| Compound | Space group | Theory | Result |
|---|---|---|---|
| VFeNiRh | Pmmm | DFT (r2SCAN) | elastic constant C44 154 GPa; elastic constant C55 174 GPa; elastic constant C66 136 GPa |
| Sc-Pt-Zn compound ScPtZn2 | Fm-3m | DFT (r2SCAN) | elastic constant C11 154 GPa; elastic constant C12 134 GPa; elastic constant C44 106 GPa |
| Cu-Au-In compound Cu4AuIn | F-43m | DFT (r2SCAN) | elastic constant C11 164 GPa; elastic constant C12 119 GPa; elastic constant C44 37.7 GPa |
| In-Sn-Bi compound In4Sn4Bi | I4/mmm | DFT (r2SCAN) | elastic constant C11 63.2 GPa; elastic constant C12 27.8 GPa; elastic constant C13 44.4 GPa; elastic constant C33 48.1 GPa; elastic constant C44 8.8 GPa; elastic constant C66 -0.2 GPa |
| Na2PdSe2O8 | P-1 | DFT (r2SCAN) | elastic constant C45 0.6 GPa; elastic constant C46 0.7 GPa; elastic constant C56 -5.2 GPa |
| Mn-Zn compound MnZn6 | R-3m | DFT (r2SCAN) | elastic constant C11 163 GPa; elastic constant C12 65.6 GPa; elastic constant C13 35.5 GPa; elastic constant C33 176 GPa; elastic constant C44 29.3 GPa; elastic constant C14 -12.3 GPa |
| Mg-Ti-Ni-Bi compound MgTiNi2Bi2 | I-42d | DFT (r2SCAN) | elastic constant C11 177 GPa; elastic constant C12 62.3 GPa; elastic constant C13 59.6 GPa; elastic constant C33 180 GPa; elastic constant C44 55.5 GPa; elastic constant C66 52.5 GPa |
| zirconium ruthenium silicide ZrRuSi | Pnma | DFT (r2SCAN) | elastic constant C44 124 GPa; elastic constant C55 104 GPa; elastic constant C66 111 GPa |